At the r²SCAN level, Zr$_{4}$PdPt$_{3}$ intermetallic (space group Pm, #6) shows a main component V$_{zz}$ of the EFG tensor at Pd of 9.56 ×10²¹ V/m², a η$_{Q}$(Pd) of 0.07, a magnitude of C$_{Q}$(Pd) of 153 MHz and a highest NQR transition frequency for Pd of 45.7 MHz. According to r²SCAN, Hf$_{2}$PdPt$_{3}$ intermetallic (space group P4mm, #99) has a main component V$_{zz}$ of the EFG tensor at Pd of -9.11 ×10²¹ V/m², a η$_{Q}$(Pd) of 0.00, a magnitude of C$_{Q}$(Pd) of 145 MHz and a highest NQR transition frequency for Pd of 43.6 MHz. At the r²SCAN+U level, Mn2GeO4 (space group Imma) shows a main component V$_{zz}$ of the EFG tensor at Ge of 7.20 ×10²¹ V/m², a η$_{Q}$(Ge) of 0.04, a magnitude of C$_{Q}$(Ge) of 34.1 MHz and a highest NQR transition frequency for Ge of 5.69 MHz. At the r²SCAN level, MgSO4·H2O (space group C2/c) shows a main component V$_{zz}$ of the EFG tensor at Mg of 1.06 ×10²¹ V/m², a η$_{Q}$(Mg) of 0.26, a magnitude of C$_{Q}$(Mg) of 5.10 MHz, a highest NQR transition frequency for Mg of 1.51 MHz, a main component V$_{zz}$ of the EFG tensor at H of 3.14 ×10²¹ V/m² and a η$_{Q}$(H) of 0.08. According to r²SCAN, the lanthanum beryllium hydride LaBeH$_{5}$ (space group Imm2, #44) has a main component V$_{zz}$ of the EFG tensor at La of 4.98 ×10²¹ V/m², a η$_{Q}$(La) of 0.60, a magnitude of C$_{Q}$(La) of 24.8 MHz, a highest NQR transition frequency for La of 5.11 MHz, a main component V$_{zz}$ of the EFG tensor at Be of 0.34 ×10²¹ V/m² and a η$_{Q}$(Be) of 0.03. According to r²SCAN+rVV10, the sodium strontium arsenide NaSrAs (space group Pnma, #62) has a main component V$_{zz}$ of the EFG tensor at Na of 0.47 ×10²¹ V/m², a η$_{Q}$(Na) of 0.95, a magnitude of C$_{Q}$(Na) of 1.19 MHz, a highest NQR transition frequency for Na of 0.677 MHz, a main component V$_{zz}$ of the EFG tensor at Sr of 4.67 ×10²¹ V/m² and a η$_{Q}$(Sr) of 0.05. At the r²SCAN level, CaMgCuGa intermetallic (space group C2/m, #12) shows a main component V$_{zz}$ of the EFG tensor at Ca of 2.72 ×10²¹ V/m², a η$_{Q}$(Ca) of 0.41, a magnitude of C$_{Q}$(Ca) of 2.68 MHz, a highest NQR transition frequency for Ca of 0.564 MHz, a main component V$_{zz}$ of the EFG tensor at Mg of 0.69 ×10²¹ V/m² and a η$_{Q}$(Mg) of 0.32. According to r²SCAN+rVV10, Na3Sr3AlSb4 (space group P63mc) has a main component V$_{zz}$ of the EFG tensor at Na of -0.87 ×10²¹ V/m², a η$_{Q}$(Na) of 0.98, a magnitude of C$_{Q}$(Na) of 2.19 MHz, a highest NQR transition frequency for Na of 1.26 MHz, a main component V$_{zz}$ of the EFG tensor at Sr of -2.12 ×10²¹ V/m² and a η$_{Q}$(Sr) of 0.98. At the r²SCAN level, WMnCoIr intermetallic (space group Pmmm, #47) shows a main component V$_{zz}$ of the EFG tensor at Mn of 2.91 ×10²¹ V/m², a η$_{Q}$(Mn) of 0.53, a magnitude of C$_{Q}$(Mn) of 23.3 MHz and a highest NQR transition frequency for Mn of 6.64 MHz. According to r²SCAN, the thallium silver vanadium sulfide TlAg$_{2}$VS$_{4}$ (space group I$\bar{4}$2m, #121) has a main component V$_{zz}$ of the EFG tensor at Tl of 8.30 ×10²¹ V/m², a η$_{Q}$(Tl) of 0.00, a main component V$_{zz}$ of the EFG tensor at Ag of 8.22 ×10²¹ V/m², a η$_{Q}$(Ag) of 0.00, a main component V$_{zz}$ of the EFG tensor at V of -0.38 ×10²¹ V/m² and a η$_{Q}$(V) of 0.00. According to r²SCAN, Zr2CoAu (space group Amm2) has a main component V$_{zz}$ of the EFG tensor at Co of 4.89 ×10²¹ V/m², a η$_{Q}$(Co) of 0.85, a magnitude of C$_{Q}$(Co) of 49.7 MHz and a highest NQR transition frequency for Co of 9.82 MHz. According to r²SCAN+rVV10, the strontium silver arsenide Sr$_{3}$Ag$_{2}$As$_{4}$ (space group C2/m, #12) has a main component V$_{zz}$ of the EFG tensor at Ag of 15.5 ×10²¹ V/m² and a η$_{Q}$(Ag) of 0.51. According to r²SCAN, Cu8Se3S3 (space group R-3m) has a main component V$_{zz}$ of the EFG tensor at Se of 18.0 ×10²¹ V/m² and a η$_{Q}$(Se) of 0.21. At the r²SCAN level, MnRh$_{4}$Zn$_{2}$Sn intermetallic (space group P4/mmm, #123) shows a main component V$_{zz}$ of the EFG tensor at Sn of 0.98 ×10²¹ V/m² and a η$_{Q}$(Sn) of 0.66. According to r²SCAN, the erbium cobalt silicide ErCoSi$_{2}$ (space group Cmcm, #63) has a main component V$_{zz}$ of the EFG tensor at Co of -0.65 ×10²¹ V/m², a η$_{Q}$(Co) of 0.65, a magnitude of C$_{Q}$(Co) of 6.59 MHz and a highest NQR transition frequency for Co of 1.35 MHz. At the r²SCAN level, La$_{6}$CoRh$_{2}$Au intermetallic (space group R3, #146) shows a main component V$_{zz}$ of the EFG tensor at Co of -1.73 ×10²¹ V/m², a η$_{Q}$(Co) of 0.00, a magnitude of C$_{Q}$(Co) of 17.5 MHz and a highest NQR transition frequency for Co of 3.76 MHz. According to r²SCAN+U, the cesium lead cobalt fluoride Cs$_{3}$PbCo$_{2}$F$_{9}$ (space group P$\bar{3}$m1, #164) has a main component V$_{zz}$ of the EFG tensor at Pb of -3.74 ×10²¹ V/m², a η$_{Q}$(Pb) of 0.00, a main component V$_{zz}$ of the EFG tensor at Co of 8.73 ×10²¹ V/m², a η$_{Q}$(Co) of 0.00, a magnitude of C$_{Q}$(Co) of 88.7 MHz and a highest NQR transition frequency for Co of 19.0 MHz. At the r²SCAN+rVV10 level, the yttrium indium chloride Y$_{2}$InCl$_{7}$ (space group Pnma, #62) shows a main component V$_{zz}$ of the EFG tensor at In of 2.08 ×10²¹ V/m², a η$_{Q}$(In) of 0.32, a magnitude of C$_{Q}$(In) of 38.9 MHz and a highest NQR transition frequency for In of 6.43 MHz. According to r²SCAN, the lanthanum gold germanide La$_{3}$AuGe (space group P$\bar{1}$, #2) has a main component V$_{zz}$ of the EFG tensor at Ge of 7.26 ×10²¹ V/m², a η$_{Q}$(Ge) of 0.34, a magnitude of C$_{Q}$(Ge) of 34.4 MHz and a highest NQR transition frequency for Ge of 5.68 MHz. At the r²SCAN level, Sc3RhGa3 (space group C2/m) shows a main component V$_{zz}$ of the EFG tensor at Rh of -7.07 ×10²¹ V/m² and a η$_{Q}$(Rh) of 0.08. According to r²SCAN, Ga$_{2}$SeS$_{2}$ (space group Imm2, #44) has a main component V$_{zz}$ of the EFG tensor at Ga of -5.25 ×10²¹ V/m², a η$_{Q}$(Ga) of 0.19, a magnitude of C$_{Q}$(Ga) of 21.7 MHz, a highest NQR transition frequency for Ga of 10.9 MHz, a main component V$_{zz}$ of the EFG tensor at Se of -38.2 ×10²¹ V/m² and a η$_{Q}$(Se) of 0.41. According to r²SCAN+rVV10, the cesium vanadium selenide Cs$_{4}$V$_{2}$Se$_{7}$ (space group C2/m, #12) has a main component V$_{zz}$ of the EFG tensor at V of 3.38 ×10²¹ V/m², a η$_{Q}$(V) of 0.12, a magnitude of C$_{Q}$(V) of 4.25 MHz and a highest NQR transition frequency for V of 0.909 MHz. At the r²SCAN+U level, CeAc(BO$_{3}$)$_{2}$ (space group C2/c, #15) shows a main component V$_{zz}$ of the EFG tensor at Ac of 14.3 ×10²¹ V/m², a η$_{Q}$(Ac) of 0.50, a main component V$_{zz}$ of the EFG tensor at B of 2.67 ×10²¹ V/m², a η$_{Q}$(B) of 0.09, a magnitude of C$_{Q}$(B) of 2.62 MHz and a highest NQR transition frequency for B of 1.31 MHz. At the r²SCAN level, the hafnium zirconium oxide HfZrO$_{4}$ (space group P2$_{1}$/c, #14) shows a main component V$_{zz}$ of the EFG tensor at Hf of 15.5 ×10²¹ V/m², a η$_{Q}$(Hf) of 0.86, a magnitude of C$_{Q}$(Hf) of 1261 MHz, a highest NQR transition frequency for Hf of 249 MHz, a main component V$_{zz}$ of the EFG tensor at Zr of 7.36 ×10²¹ V/m² and a η$_{Q}$(Zr) of 0.65. According to r²SCAN, the calcium zinc indium germanide Ca$_{3}$ZnIn$_{3}$Ge$_{2}$ (space group P$\bar{6}$2m, #189) has a main component V$_{zz}$ of the EFG tensor at Ca of 1.08 ×10²¹ V/m², a η$_{Q}$(Ca) of 0.77, a magnitude of C$_{Q}$(Ca) of 1.07 MHz, a highest NQR transition frequency for Ca of 0.214 MHz, a main component V$_{zz}$ of the EFG tensor at Zn of -0.33 ×10²¹ V/m² and a η$_{Q}$(Zn) of 0.00. At the r²SCAN level, MgMn4S6 (space group P-1) shows a main component V$_{zz}$ of the EFG tensor at Mg of 1.10 ×10²¹ V/m², a η$_{Q}$(Mg) of 0.13, a magnitude of C$_{Q}$(Mg) of 5.28 MHz and a highest NQR transition frequency for Mg of 1.58 MHz. At the r²SCAN level, the lanthanum cobalt iridium arsenide La$_{2}$CoIr$_{4}$As$_{3}$ (space group P$\bar{4}$m2, #115) shows a main component V$_{zz}$ of the EFG tensor at La of -2.06 ×10²¹ V/m², a magnitude of C$_{Q}$(La) of 10.2 MHz, a highest NQR transition frequency for La of 2.11 MHz, a main component V$_{zz}$ of the EFG tensor at Co of -4.74 ×10²¹ V/m² and a η$_{Q}$(Co) of 0.00. At the r²SCAN+U level, MgFeAs$_{2}$O$_{7}$ (space group P2$_{1}$/c, #14) shows a main component V$_{zz}$ of the EFG tensor at Mg of -0.70 ×10²¹ V/m², a η$_{Q}$(Mg) of 0.76, a magnitude of C$_{Q}$(Mg) of 3.39 MHz, a highest NQR transition frequency for Mg of 0.934 MHz, a main component V$_{zz}$ of the EFG tensor at Fe of 16.4 ×10²¹ V/m² and a η$_{Q}$(Fe) of 0.57. According to r²SCAN+rVV10, the calcium arsenide Ca$_{3}$As$_{2}$ (space group P$\bar{3}$m1, #164) has a main component V$_{zz}$ of the EFG tensor at As of 1.67 ×10²¹ V/m², a η$_{Q}$(As) of 0.00, a magnitude of C$_{Q}$(As) of 12.5 MHz and a highest NQR transition frequency for As of 6.27 MHz. At the r²SCAN level, Ca$_{2}$P$_{2}$O$_{7}$ (space group C2/m, #12) shows a main component V$_{zz}$ of the EFG tensor at Ca of 2.78 ×10²¹ V/m², a η$_{Q}$(Ca) of 0.25, a magnitude of C$_{Q}$(Ca) of 2.74 MHz, a highest NQR transition frequency for Ca of 0.584 MHz, a main component V$_{zz}$ of the EFG tensor at P of 6.83 ×10²¹ V/m² and a η$_{Q}$(P) of 0.08. At the r²SCAN level, Ca2Au3 (space group Immm) shows a main component V$_{zz}$ of the EFG tensor at Ca of -1.59 ×10²¹ V/m², a η$_{Q}$(Ca) of 0.86, a magnitude of C$_{Q}$(Ca) of 1.56 MHz and a highest NQR transition frequency for Ca of 0.309 MHz. According to r²SCAN, Sr2AgGa7 (space group P-4m2) has a main component V$_{zz}$ of the EFG tensor at Sr of -1.99 ×10²¹ V/m², a η$_{Q}$(Sr) of 0.85, a magnitude of C$_{Q}$(Sr) of 14.7 MHz, a highest NQR transition frequency for Sr of 2.30 MHz, a main component V$_{zz}$ of the EFG tensor at Ag of -4.61 ×10²¹ V/m² and a η$_{Q}$(Ag) of 0.00.